Calculations on hexagonal SrAgCu (space group P-6m2, #187) with PET-OMAD-S (machine-learned potential) yield a volume of 23.5 Å³ per atom.